Calculated properties

crystal, space group, method, remark, B/G ratio, longitudinal speed of sound [km/s], sound velocity vT (shear mode) [km/s], Debye-averaged speed of sound [km/s], ΘD [K], minimum lattice thermal conductivity [W/(m·K)]
MgHfO3 (magnesium hafnium oxide), R3c, r²SCAN, -, 1.75, 6.43, 3.66, 4.06, 538, 1.5
Ti-Au-Zn compound Ti2AuZn, P4/mmm, r²SCAN, "metallic, and in good metals electrons carry most of the heat", 2.27, 4.81, 2.53, 2.83, 334, 0.86
Nd-Ag-Sn compound NdAgSn, P6_3mc, r²SCAN, "metallic, and in good metals electrons carry most of the heat", 1.71, 4.01, 2.30, 2.55, 259, 0.55
CuRhS2 (copper rhodium sulfide), R-3m, r²SCAN, -, 3.79, 5.30, 2.34, 2.65, 300, 0.80
Sr3Ni3Si7 (strontium nickel silicide), Amm2, r²SCAN, "metallic, and in good metals electrons carry most of the heat", 1.56, 6.13, 3.61, 4.00, 456, 1.1
SrNiAl3, Pnma, r²SCAN, "metallic, and in good metals electrons carry most of the heat", 1.53, 5.78, 3.42, 3.78, 422, 0.98
AgAlCr4Se8 (silver aluminum chromium selenide), F-43m, r²SCAN, -, 2.46, 4.66, 2.39, 2.68, 287, 0.68
NbNiB3 (niobium nickel boride), Cmcm, r²SCAN, "metallic, and in good metals electrons carry most of the heat", 2.15, 8.12, 4.35, 4.86, 700, 2.2
RbTbSe2 (rubidium terbium selenide), R-3m, r2SCAN+rVV10, -, 1.60, 3.72, 2.17, 2.41, 230, 0.46
Sr4Au2N (strontium gold nitride), I4/mmm, r²SCAN, "metallic, and in good metals electrons carry most of the heat", 2.15, 3.25, 1.74, 1.95, 188, 0.39
La9Ni5O19 (lanthanum nickel oxide), Fmm2, r2SCAN+U, -, 2.19, 5.71, 3.04, 3.40, 417, 1.1
CuMnIn2Te4, I-42m, r2SCAN+rVV10, "metallic, and in good metals electrons carry most of the heat", 4.47, 3.02, 1.25, 1.42, 133, 0.31